Simulation summary

Compound	Symmetry	Theory	Result
NbAs6O12	R-3	PBEsol	cell volume V (hexagonal axes, 57 atoms) 811.0 Å³
BeZn₂Se₃	P3m1	BEEF-vdW	cell volume V (6 atoms) 131.2 Å³; volume per atom 21.86 Å³
YAu₂Si₂	I4/mmm	r2SCAN	cell volume V (10 atoms) 183.7 Å³; volume per atom 18.37 Å³
Li₂TiO₃ (lithium metatitanate)	Fddd	r2SCAN	cell volume V 841.0 Å³; number of atoms in the cell 96; volume per atom 8.760 Å³
TiB (titanium monoboride)	I4₁/amd	MACE-MPA-0 (machine-learned potential)	cell volume V 167.8 Å³; number of atoms in the cell 16
ScZnInC2	P-4m2	PBEsol	cell volume V (Z = 1) 75.84 Å³
HfWN₂	P6̄m2	PET-OMAD-S (machine-learned potential)	cell volume V 42.41 Å³; number of atoms in the cell 4
Sr2SnTiO6	P4/mmm	rigid-ion Morse (force field)	cell volume V 127.5 Å³; number of formula units Z 1; volume per atom 12.75 Å³